LaMgReO6 (space group P312)
functional: r2SCAN
hole mass (in the ab plane): 7.1 m_e
hole mass (along c): 2.7 m_e

Sc3NiRu2Ga3 (space group P-62m)
functional: r2SCAN
absorption of a small sphere in water (400 to 700 nm): 14 μm²/μm³
absorption of a small sphere in water (700 to 1350 nm): 5.6 μm²/μm³

SnBiSb2 (space group R3m), start: r²SCAN
functional: G₀W₀@r²SCAN
lifetime of electrons at 2 eV by G0W0: 13.4 fs
inelastic mean free path of electrons at 2 eV by G0W0: 13.9 nm
lifetime of holes at 2 eV by G0W0: 5.4 fs
inelastic mean free path of holes at 2 eV by G0W0: 4.7 nm
inelastic mean free path of electrons at 5 eV by G0W0: 2.2 nm

In2Al2PSb2As (space group C2)
functional: PBEsol
volume: 27.6 Å³ per atom

TiFeCo6 (space group P4/mmm)
functional: r2SCAN
magnetisation: 1.45 T
spin polarisation at Fermi level: -71 %

TaVIr2Ge2 (space group Pm)
functional: r²SCAN shifted to the HSE06 gap
refractive index at 589 nm (at 3° from c): 5.65
refractive index at 589 nm (nearly perpendicular to the bc plane): 5.75
refractive index at 589 nm (along b): 5.94

BaAl2(P2O7)2 (space group P-1), positive charge carriers (holes)
functional: r²SCAN with spin–orbit coupling
Seebeck coefficient at 600 K (doping 1e+18 per cm³): 784 μV/K
Seebeck coefficient at 600 K (doping 1e+19 per cm³): 585 μV/K
Seebeck coefficient at 600 K (doping 1e+20 per cm³): 387 μV/K
Seebeck coefficient at 600 K (doping 1e+21 per cm³): 189 μV/K

As2Se3 (arsenic(III) selenide) (space group P-3m1)
functional: r²SCAN and r²SCAN+rVV10
electronic permittivity: 24.8
ionic permittivity: 405
refractive index: 4.98
birefringence: 2.061
reflectance below the gap: 0.443
electronic polarisability: 24.8 Å³ per formula unit
observed: As2Se3 (amorphous, glass): refractive index = 2.8 (at 1060 nm); As2Se3 (phase not stated): electronic permittivity = 8.8 (along c, 300 K)